{"compound": "C30H30Gd2N2O16", "space_group": "P-1, No. 2", "method": "r²SCAN+rVV10", "compression modulus [GPa]": 24}
{"compound": "Fe4Co3PdB4", "space_group": "Amm2, No. 38", "system": "+3.6% shear strain between [100] and [010]", "method": "PBEsol+DMFT", "largest long-lived d-shell local moment in the paramagnetic state [μ_B]": 1.033, "max. instantaneous d moment [μ_B]": 1.999, "mass enhancement m*/m": 2.067}
{"compound": "rosiaite-type SrSb2O6", "system": "p-type transport", "method": "r²SCAN with spin–orbit coupling", "remark": "The holes are so heavy that they may hop rather than move in bands, which the calculation assumes", "(S²σ/τ)_max at room temperature [×10¹⁰ W/(m K² s)]": 17, "(S²σ/τ)_max at T = 600 K [×10¹⁰ W/(m K² s)]": 22, "(S²σ/τ)_max at T = 900 K [×10¹⁰ W/(m K² s)]": 23}
{"compound": "Mo2Ag2Cu", "space_group": "I4mm", "system": "+2.4% uniaxial strain along [001]", "method": "HSE06", "lowest optical-branch frequency at the BZ center (negative for an imaginary mode) [cm⁻¹]": 69.07}
{"compound": "LiEuGdS3", "space_group": "C2/m", "system": "155Gd Mössbauer spectrum", "method": "r2SCAN", "gadolinium isomer shift δ_IS (rel. to source in SmPd3 matrix) [mm/s]": 0.51, "Gd quadrupole coupling constant [mm/s]": 0.39, "EFG V_zz (Gd) [×10²¹ V/m²]": 0.88, "(V_xx − V_yy)/V_zz at the Gd site": 0.74}
{"compound": "Sr2Pt4Zn3Sb", "space_group": "P-4m2", "method": "r2SCAN", "width of the hyperbolic region [eV]": 0.00, "mean imaginary part of the interband dielectric function from 800 to 2500 nm": 38}
{"compound": "TiBr2", "space_group": "P-3m1, No. 164", "method": "AM05", "remark": "it relaxed far from the starting structure", "heat of formation [eV/atom]": -1.05, "experiment": "formation enthalpy -95 kcal/mol, or -1.37 eV/atom (298 K)"}
{"compound": "orthorhombic LiGaS2", "system": "p-type transport", "method": "HSE06 with spin–orbit coupling", "(S²σ/τ)_max at room temperature [×10¹⁰ W/(m K² s)]": 8.0, "(S²σ/τ)_max at T = 600 K [×10¹⁰ W/(m K² s)]": 22, "(S²σ/τ)_max at T = 900 K [×10¹⁰ W/(m K² s)]": 32}
{"compound": "ZrCu2Sn2", "space_group": "I4/mmm, No. 139", "method": "PBEsol", "density of states N(E) averaged over approximately E_F ± 0.2 eV [states/eV per atom]": 0.404, "Hill-averaged shear modulus G_H [GPa]": 12.69, "Young's modulus (Voigt–Reuss–Hill average) [GPa]": 36.63, "elastic modulus C11 [GPa]": 116.1, "elastic modulus C12 [GPa]": 108.2, "elastic modulus C13 [GPa]": 95.35}
{"compound": "Fe5Co4Al", "space_group": "P4/mmm", "method": "r2SCAN", "compression modulus [GPa]": 178}
{"compound": "AgRhF5", "space_group": "C2/c, No. 15", "method": "r2SCAN", "EFG V_zz (Ag) [×10²¹ V/m²]": 1.32, "(V_xx − V_yy)/V_zz at the Ag site": 0.70, "EFG V_zz (Rh) [×10²¹ V/m²]": -8.92, "(V_xx − V_yy)/V_zz at the Rh site": 0.59}
{"compound": "Ba2LuSi2O2Se4F3", "space_group": "P4/mmm, No. 123", "method": "r2SCAN", "net magnetization [μ_B/atom]": 0.00}
{"compound": "NiPd5As4", "space_group": "C2/m, No. 12", "method": "r2SCAN", "Bader volume averaged over Ni sites [Å^3]": 11.1, "Bader volume averaged over Pd sites [Å^3]": 16.7, "Bader volume averaged over As sites [Å^3]": 16.7}
{"compound": "YbCl2", "space_group": "Pbca, No. 61", "system": "at 300 K", "method": "r2SCAN", "100 × F_cubic/F_harmonic at classical thermal displacements": 23, "four-phonon percentage of the total scattering rate of heat-carrying phonons": 7, "percentage contribution of tunneling to thermal conductivity": 15}
{"compound": "BaCrSe2F", "space_group": "P21/m", "system": "at 600 K", "method": "r2SCAN", "median group velocity v_g of the heat carriers in the most thermally resistive direction [km/s]": 1.4, "median τ_ph (heat carriers, lowest-κ direction) [ps]": 7.9}
{"compound": "PtAu4", "space_group": "Immm, No. 71", "method": "rVV10", "remark": "doubtful: it includes the strain energy of another functional's geometry", "heat of formation [eV/atom]": 0.06}
{"compound": "BiNi2ScO6", "space_group": "R3, No. 146", "method": "r²SCANh", "r2SCANh band gap [eV]": 2.03, "difference between the direct and fundamental band gaps (r2SCANh) [eV]": 0.09}
{"compound": "LuNiOsSi2", "space_group": "I-4m2", "method": "r2SCAN", "heat of formation [eV/atom]": -0.79}
{"compound": "Ba7AgGa5Se15", "space_group": "P31c, No. 159", "method": "r²SCAN+rVV10", "EFG V_zz (Ag) [×10²¹ V/m²]": 12.4, "(V_xx − V_yy)/V_zz at the Ag site": 0.00}
{"compound": "SrTaIr2Al", "space_group": "I-4m2, No. 119", "method": "r2SCAN", "mean imaginary part of the interband dielectric function from 800 to 2500 nm": 31}
{"compound": "MgPd4Ga2Al", "space_group": "R-3m, No. 166", "method": "r2SCAN", "Bader volume averaged over Mg sites [Å^3]": 5.3, "Bader volume averaged over Pd sites [Å^3]": 19.8, "Bader volume averaged over Ga sites [Å^3]": 13.3, "Bader volume averaged over Al sites [Å^3]": 6.4}
{"compound": "Ni3Sb", "space_group": "I4/mmm, No. 139", "method": "r²SCAN, Reuss's bound at 300 K", "r2SCAN-calculated K_Reuss at room temperature [GPa]": 170.8}
{"compound": "ZrIrSb", "space_group": "F-43m", "method": "r2SCAN", "effective mass of electrons [m_e]": 0.42}
{"compound": "CuAgZnAl", "space_group": "P4mm", "method": "r2SCAN", "free-carrier plasma frequency [eV]": 7.69, "root mean square (RMS) electron velocity on the Fermi surface [×10⁵ m/s]": 12.9, "interconnect figure of merit ρλ [×10⁻¹⁶ Ω m²]": 11.2, "minimum plasma frequency [eV]": 7.27, "maximum plasma frequency [eV]": 7.89, "figure of merit ρλ along the optimal transport axis [×10⁻¹⁶ Ω m²]": 10.8}